Computed values

DFT-PBEsol gives the (110) surface of BaSr4Ca in P4/mmm (10.0 Å film) (remark: doubtful: the cells may differ in a second way, such as a distortion that only some of them made, so their differences needn't come from the stated change) a density of states within about 0.2 eV of the Fermi level of 1.284 states/eV per atom. DFT-r2SCAN gives HfNi2Sn2Ti in Pm an electron mass (at 2° from the normal to the ab plane) of 0.66 m_e and an electron mass (across that direction) of 0.73 m_e. DFT-r2SCAN gives eta-CMo4Ni2 a resistivity at 300 K of 54.0 μΩ cm. DFT-r2SCAN gives HfZnAl2 in Cmcm a shear modulus of 62 GPa and a Young's modulus of 157 GPa. DFT-r2SCAN predicts that LiNb3O8 in C2/c has an electron Frohlich coupling of 2.62, an electron polaron binding of 235 meV, an electron polaron mass of 2.8 m_e, a hole Frohlich coupling of 3.48 and a hole polaron binding of 317 meV. DFT-HSE06 predicts that AsB3N2 in I-4m2 (under 7.5 GPa) has a calculated band gap of 1.67 eV. r2SCAN+rVV10 predicts that Mo3Se8W(0001) surface in P-6m2 (terminated by Se over Mo, Se, Se and W, from the bulk band edges) has a surface ionization energy of 5.15 eV. r2SCAN+rVV10 predicts that AsNi5Te2 in I4/mmm has a bulk modulus of 44 GPa. DFT-HSE06 predicts that the N 1s core level of Hf2ZrN4 in Cmcm has a binding energy from the valence band top of 394.43 eV. r2SCAN with HSE06's shift gives B41H22N37 glass (mass density 2.014 g cm⁻³) (remark: a learned potential made the glass; this method failed a lab check: refractive index) a refractive index at 633 nm of 1.956. DFT-r2SCAN predicts that Cu2HfSeTe2 in C2/m has a distance to the next valence band of 0.44 eV. DFT-r2SCAN predicts that As2CrMo in Pmc21 has a volume of 16.3 Å³ per atom.